Calculated properties

At the r²SCAN level, CuPd9Mn2 in P4/mmm shows a normalized volume derivative of the magnetic moment, (V/M)(dM/dV) of 0.28 and a bulk modulus of elasticity of 167 GPa.

At the vdW-DF-cx level, Zr2Hf3Ir in R-3m shows an enthalpy of formation of -0.35 eV/atom.

According to r²SCAN+rVV10, Au2SeBr3 in P-1 has an electron effective mass m* of 0.53 m_e.

At the r²SCAN level, In2Ba2O5 in Pmm2 shows an average Bader volume of Ba of 23.3 Å^3, an average Bader volume of In of 14.4 Å^3 and an average Bader volume of O of 15.2 Å^3.

At the r²SCAN+rVV10 level, GaPSe2S2 in P1 (evaluated at temperature T = 300 K) shows a lattice thermal conductivity along the a axis of 4.8 W/(m·K), a κ_lat (b axis) of 4.6 W/(m·K) and a c-axis lattice thermal conductivity of 5.9 W/(m·K).

According to r²SCAN + spin-orbit coupling, electrons in InTaO3 in C2/m has a Seebeck coefficient S at T = 600 K and doping concentration 1e+18 cm⁻³ of -601 μV K⁻¹, a Seebeck coefficient S at T = 600 K and doping concentration 1e+19 cm⁻³ of -404 μV K⁻¹, a Seebeck coefficient S at T = 600 K and doping concentration 1e+20 cm⁻³ of -218 μV K⁻¹ and a Seebeck coefficient S at T = 600 K and doping concentration 1e+21 cm⁻³ of -83 μV K⁻¹.

At the r²SCAN level, OsSr3N3 in P63/m shows an electron population outside the atomic regions per formula unit of 0.23.

At the r²SCAN level, Sn3GaNa3S8 in R-3m shows a volume of 22.3 A^3/atom.

At the PBEsol level, In2Sr6O in Fm-3m shows a Poisson's ratio (Voigt–Reuss–Hill average) of 0.341.

According to r²SCAN, Sn3O4 in P42/mbc has an energy above the ground-state hull of 38 meV per atom, an E_coh per atom of 4.59 eV/atom, a density of 5.95 g/cm3 and a formation energy with SOC of -1.554 eV/atom.

According to a learned potential, amorphous SiO2–MgO (80 mol% SiO2, 20 mol% MgO) has a density of 2.298 g/cm3, a number density of 69.052 atoms/nm³ and a cation coordination number (average) of 4.106.

According to r²SCAN, NbW in P42/mmc (cell parameters taken from WMo) has a phonon-limited basal-plane resistivity at 300 K of 41.33 μΩ cm, a ρph(300 K) along c of 50.76 μΩ cm, an electron-phonon coupling parameter of 0.583 and an electron mean free path λ (300 K) of 2.975 nm.